DFT results

| formula | space group | functional | result |
|---|---|---|---|
| K₂NpGeTe₄ | P2/m, no. 10 | r²SCAN+rVV10 | energy of cohesion 3.55 eV per atom; volumetric mass density 5.41 g/cm³; formation energy per atom including spin-orbit coupling -0.936 eV per atom |
| Ba₂S | P4₂/mnm, no. 136 | r²SCAN+rVV10 | energy of cohesion 4.02 eV per atom; volumetric mass density 3.96 g/cm³ |
| Mg₂SnSiAs₄ | I4̄, no. 82 | AFQMC | energy of cohesion 3.285 eV per atom |
| CClN | R3m, no. 160 | AFQMC | energy of cohesion 4.248 eV per atom |
| BaSr3 | P2/m | DFT (r2SCAN) | energy of cohesion 1.86 eV per atom; volumetric mass density 2.81 g/cm³ |
| BaSr6Au3 | P21/m | DFT (r2SCAN) | energy of cohesion 2.78 eV per atom; volumetric mass density 4.92 g/cm³; formation energy per atom including spin-orbit coupling -0.478 eV per atom |
| UNp₂O₆ | Immm, no. 71 | DFT (r2SCAN) | energy of cohesion 7.16 eV per atom; volumetric mass density 11.13 g/cm³; formation energy per atom including spin-orbit coupling -3.689 eV per atom |
| CsNp₃O₉ | P6/mmm, no. 191 | DFT (r2SCAN) | energy of cohesion 6.03 eV per atom; volumetric mass density 7.20 g/cm³; formation energy per atom including spin-orbit coupling -3.059 eV per atom |
| BaSr12Ca6 | R-3 | DFT (r2SCAN) | energy of cohesion 1.88 eV per atom; volumetric mass density 2.37 g/cm³ |
| La4Au3Al | Pmm2 | DFT (r2SCAN) | energy of cohesion 4.44 eV per atom; volumetric mass density 8.66 g/cm³; formation energy per atom including spin-orbit coupling -0.764 eV per atom |
| CoPt₂Zn | P4/mmm, no. 123 | DFT (r2SCAN) | energy of cohesion 4.76 eV per atom; volumetric mass density 15.49 g/cm³; formation energy per atom including spin-orbit coupling -0.349 eV per atom |